{"formula": "Rb3NpO4(OH)2·H2O (0 0 1)", "sg": "P2_1/c", "case": "Rb-terminated, with O beneath", "xc": "r2SCAN meta-GGA", "out-of-plane displacement of outer rubidium atoms (positive away from the slab centre) [Å]": -0.03}
{"formula": "Ca2Ir2Si", "sg": "C2/c", "case": "(11-1) surface, ending in Ca over Si", "xc": "r2SCAN meta-GGA", "out-of-plane displacement of outer calcium atoms (positive away from the slab centre) [Å]": 0.00}
{"formula": "zirconium tin boride (Zr5Sn3B)", "sg": "P6_3/mcm", "case": "(0001) surface plane, terminated by half a layer of Zr2B, with Zr3Sn3 beneath", "xc": "r2SCAN meta-GGA", "out-of-plane displacement of outer zirconium atoms (positive away from the slab centre) [Å]": -0.11, "out-of-plane displacement of outer boron atoms (positive away from the slab centre) [Å]": -0.99}
{"formula": "gallium aluminum arsenide (GaAl2As3)", "sg": "Cc", "case": "(0 1 0) surface plane, GaAlAs2-terminated, with Al2As2 beneath", "xc": "r2SCAN meta-GGA", "out-of-plane displacement of outer arsenic atoms (positive away from the slab centre) [Å]": 0.22, "out-of-plane displacement of outer gallium atoms (positive away from the slab centre) [Å]": -0.47, "out-of-plane displacement of outer aluminum atoms (positive away from the slab centre) [Å]": -0.48}